Calculated properties

r2SCAN gives trigonal Ga6Al2P7As (P3m1, #156) a unit cell volume (16 atoms) of 329.5 Å³ and a volume per atom of 20.59 Å³.

SevenNet-l3i5 (machine-learned potential) predicts that monoclinic BaSbO3 (C2/m, #12) has a unit cell volume of 315.4 Å³ and a number of atoms in the cell of 20.

OFR2 gives cubic Fe2MnSi (Fm-3m, #225) a unit cell volume of 169.8 Å³, a number of atoms in the cell of 16 and a volume per atom of 10.61 Å³.

r2SCAN gives monoclinic boron oxide (Cc, #9) a unit cell volume of 232.0 Å³ and a number of formula units Z of 4.

r2SCAN predicts that monoclinic RbNaZnO2 (C2/c, #15) has a unit cell volume (Z = 4) of 313.0 Å³.

r2SCAN predicts that Na3SbO4 (P2/c) has a unit cell volume of 193.9 Å³ and a number of formula units Z of 2.

r2SCAN+rVV10 predicts that ZrSnS4 (P-3m1) has a unit cell volume of 137.5 Å³ and a number of formula units Z of 1.

r2SCAN+SOC gives rhombohedral Au5Sn (R32, #155) a unit cell volume (hexagonal axes) of 327.9 Å³ and a number of atoms in the cell of 18.

PBEsol gives Ti2TaNbC4 (P2/m) a unit cell volume (8 atoms) of 83.65 Å³ and a volume per atom of 10.46 Å³.

MACE-MPA-0 (machine-learned potential) gives rhombohedral Na5AuSb2 (R-3m, #166) a unit cell volume (hexagonal axes) of 663.1 Å³ and a number of atoms in the cell of 24.

rev-vdW-DF2 predicts that trigonal PbGeCSe (P3m1, #156) has a unit cell volume of 80.11 Å³, a number of atoms in the cell of 4 and a volume per atom of 20.03 Å³.

r2SCAN predicts that cubic K2TiTeO6 (Fm-3m, #225) has a unit cell volume of 477.3 Å³ and a number of formula units Z of 4.